With BEEF-vdW, we obtain for Kr [Fm-3m, No. 225] (P = 2 GPa) a strong-absorption onset (α = 10 μm⁻¹) of 8.256 eV, a reflectivity R(λ = 589 nm) of 4.218 %, a n at 589 nm of 1.517, an extinction coefficient at 589 nm of 0.000, a n at 193 nm of 1.666 and an extinction coefficient at 193 nm of 0.000. In the lab, Kr (solid, Fm-3m) at ambient pressure shows a refractive index of 1.346 (at 546.1 nm, solid at the triple point).
Calculations on Tl4CdHgSi2S8 [P-42m, No. 111] with GW (G₀W₀@r²SCAN) yield a strong-absorption onset (α = 10 μm⁻¹) of 2.967 eV, a reflectivity R(λ = 589 nm) of 22.19 %, a n at 589 nm of 2.781, a n at 193 nm of 2.190 and an extinction coefficient at 193 nm of 2.036.
With PBEsol, we obtain for akimotoite (MgSiO3) (biaxial ε∥ = -1.5%, (11-20) plane) a strong-absorption onset (α = 10 μm⁻¹) of 7.145 eV, a reflectivity R(λ = 589 nm) of 8.189 %, a n at 589 nm of 1.802, an extinction coefficient at 589 nm of 0.000, a n at 193 nm of 2.115 and an extinction coefficient at 193 nm of 0.051. In experiments on unstrained MgSiO3 (clinoenstatite), the refractive index is 1.66 (at 589 nm, single value).
With r²SCAN+rVV10, we obtain for MgCdPb2O4 [Pmm2, No. 25] (in the unit cell of MgCdSn2O4) a strong-absorption onset (α = 10 μm⁻¹) of 1.700 eV, a reflectivity R(λ = 589 nm) of 27.72 %, a n at 589 nm of 2.954, an extinction coefficient at 589 nm of 0.845, a n at 193 nm of 1.610 and an extinction coefficient at 193 nm of 1.121.
With B1WC, we obtain for chalcopyrite AgInSe2 a strong-absorption onset (α = 10 μm⁻¹) of 2.222 eV, a reflectivity R(λ = 589 nm) of 24.61 %, a n at 589 nm of 2.905, an extinction coefficient at 589 nm of 0.405, a n at 193 nm of 2.349 and an extinction coefficient at 193 nm of 1.479. As measured, it has a refractive index of 2.62 (chalcopyrite, at 10600 nm).
With r²SCAN, we obtain for Ag4TeSeS6 [P1, No. 1] a strong-absorption onset (α = 10 μm⁻¹) of 1.976 eV, a reflectivity R(λ = 589 nm) of 32.90 %, a n at 589 nm of 3.546, an extinction coefficient at 589 nm of 0.688, a n at 193 nm of 2.086 and an extinction coefficient at 193 nm of 1.361.
With DD-RSH-CAM, we obtain for B6NP5 [Pmm2] (+1.5% biaxial strain in the (001) plane) a strong-absorption onset (α = 10 μm⁻¹) of 4.162 eV, a reflectivity R(λ = 589 nm) of 24.90 %, a n at 589 nm of 2.992, an extinction coefficient at 589 nm of 0.019, a n at 193 nm of 4.518 and an extinction coefficient at 193 nm of 1.950.
With r²SCAN, we obtain for LiAg2Cl3 [Fmmm, No. 69] a strong-absorption onset (α = 10 μm⁻¹) of 4.007 eV, a reflectivity R(λ = 589 nm) of 12.08 %, a n at 589 nm of 2.065, an extinction coefficient at 589 nm of 0.000, a n at 193 nm of 2.054 and an extinction coefficient at 193 nm of 0.736.
Calculations on orthorhombic AgAlO2 (+1.5% [010] uniaxial strain) with PBEsol yield a strong-absorption onset (α = 10 μm⁻¹) of 3.459 eV, a reflectivity R(λ = 589 nm) of 13.50 %, a n at 589 nm of 2.142, an extinction coefficient at 589 nm of 0.183, a n at 193 nm of 2.021 and an extinction coefficient at 193 nm of 0.891.
Calculations on BaNiTe2O8 [R-3] with HSE06 yield a strong-absorption onset (α = 10 μm⁻¹) of 4.107 eV, a reflectivity R(λ = 589 nm) of 10.86 %, a n at 589 nm of 1.983, an extinction coefficient at 589 nm of 0.000, a n at 193 nm of 1.997 and an extinction coefficient at 193 nm of 0.660.